crystal	space group	functional	result	experimental value
orthorhombic Ba$_{2}$BiFeS$_{5}$	Pnma	r2SCAN+rVV10	slope of E$_{g}$ versus pressure -59.5 meV/GPa; calculated volume deformation potential of the band gap a$_{V}$ 2.04 eV; calculated volume deformation potential of the minimum direct band gap 1.86 eV; logarithmic volume derivative of the magnetic moment 0.12; bulk modulus under hydrostatic loading 34.3 GPa	-
tetragonal Ba$_{4}$O$_{10}$Ti$_{3}$	I4/mmm	r2SCAN	slope of E$_{g}$ versus pressure 16.6 meV/GPa; calculated volume deformation potential of the band gap a$_{V}$ -2.30 eV; calculated volume deformation potential of the minimum direct band gap -1.49 eV; bulk modulus under hydrostatic loading 139 GPa	-
TiVO4	Cmmm	r2SCAN+U	slope of E$_{g}$ versus pressure -1.3 meV/GPa; calculated volume deformation potential of the band gap a$_{V}$ 0.32 eV; calculated volume deformation potential of the minimum direct band gap 0.19 eV; logarithmic volume derivative of the magnetic moment 0.55; bulk modulus under hydrostatic loading 248 GPa	-
double perovskite Ba$_{2}$MgMoO$_{6}$	-	r2SCAN	slope of E$_{g}$ versus pressure 8.6 meV/GPa; calculated volume deformation potential of the band gap a$_{V}$ -1.15 eV; calculated volume deformation potential of the minimum direct band gap -1.19 eV; bulk modulus under hydrostatic loading 134 GPa	-
orthorhombic LiNbO$_{3}$	Pnma	r2SCAN	slope of E$_{g}$ versus pressure 19.1 meV/GPa; calculated volume deformation potential of the band gap a$_{V}$ -2.21 eV; calculated volume deformation potential of the minimum direct band gap -0.26 eV; bulk modulus under hydrostatic loading 116 GPa	LiNbO3 (R3c): bulk modulus = 112 GPa
tetragonal AsO$_{4}$Rh	I4$_{1}$md	r2SCAN	slope of E$_{g}$ versus pressure 7.4 meV/GPa; calculated volume deformation potential of the band gap a$_{V}$ -1.65 eV; calculated volume deformation potential of the minimum direct band gap -1.90 eV; bulk modulus under hydrostatic loading 223 GPa	-
BiRuSe	P21/c	r2SCAN	slope of E$_{g}$ versus pressure 10.7 meV/GPa; calculated volume deformation potential of the band gap a$_{V}$ -1.26 eV; calculated volume deformation potential of the minimum direct band gap -1.58 eV; bulk modulus under hydrostatic loading 117 GPa	-
tungsten bronze Ba$_{3}$Nb$_{4}$O$_{15}$Zr	P4bm	r2SCAN	slope of E$_{g}$ versus pressure -48.7 meV/GPa; calculated volume deformation potential of the band gap a$_{V}$ 6.73 eV; calculated volume deformation potential of the minimum direct band gap 6.71 eV; bulk modulus under hydrostatic loading 138 GPa	-
cubic RhSnV	F-43m	r2SCAN	slope of E$_{g}$ versus pressure 0.1 meV/GPa; calculated volume deformation potential of the band gap a$_{V}$ -0.02 eV; calculated volume deformation potential of the minimum direct band gap -0.39 eV; bulk modulus under hydrostatic loading 162 GPa	-
rhombohedral O$_{13}$Pb$_{4}$Sb$_{3}$Sc	R3m	r2SCAN	slope of E$_{g}$ versus pressure -1.9 meV/GPa; calculated volume deformation potential of the band gap a$_{V}$ 0.27 eV; calculated volume deformation potential of the minimum direct band gap -1.03 eV; bulk modulus under hydrostatic loading 141 GPa	-
monoclinic Fe$_{2}$IrO$_{9}$Sr$_{3}$	C2/m	r2SCAN+U	slope of E$_{g}$ versus pressure -15.0 meV/GPa; calculated volume deformation potential of the band gap a$_{V}$ 2.35 eV; calculated volume deformation potential of the minimum direct band gap 2.46 eV; logarithmic volume derivative of the magnetic moment 0.20; bulk modulus under hydrostatic loading 157 GPa	-
triclinic H$_{3}$O$_{9}$P$_{3}$Sb$_{2}$	P-1	r2SCAN	slope of E$_{g}$ versus pressure -162 meV/GPa; calculated volume deformation potential of the band gap a$_{V}$ 2.42 eV; calculated volume deformation potential of the minimum direct band gap 1.58 eV; bulk modulus under hydrostatic loading 14.9 GPa	-
monoclinic PtSSe	P2$_{1}$/m	r2SCAN+rVV10	slope of E$_{g}$ versus pressure -339 meV/GPa; calculated volume deformation potential of the band gap a$_{V}$ 7.74 eV; calculated volume deformation potential of the minimum direct band gap 5.67 eV; bulk modulus under hydrostatic loading 22.9 GPa	-
monoclinic CuO$_{3}$Se	C2/m	r2SCAN+rVV10	slope of E$_{g}$ versus pressure -7.1 meV/GPa; calculated volume deformation potential of the band gap a$_{V}$ 0.21 eV; calculated volume deformation potential of the minimum direct band gap 0.43 eV; logarithmic volume derivative of the magnetic moment 0.09; bulk modulus under hydrostatic loading 29.0 GPa	-
monoclinic Ca$_{2}$MoO$_{6}$Ta	C2/m	r2SCAN+U	slope of E$_{g}$ versus pressure -13.9 meV/GPa; calculated volume deformation potential of the band gap a$_{V}$ 2.44 eV; logarithmic volume derivative of the magnetic moment 0.18; bulk modulus under hydrostatic loading 176 GPa	-
monoclinic Ca$_{2}$O$_{6}$TiV	P2$_{1}$/c	r2SCAN+U	slope of E$_{g}$ versus pressure -12.6 meV/GPa; calculated volume deformation potential of the band gap a$_{V}$ 2.39 eV; calculated volume deformation potential of the minimum direct band gap 0.92 eV; logarithmic volume derivative of the magnetic moment 0.40; bulk modulus under hydrostatic loading 190 GPa	-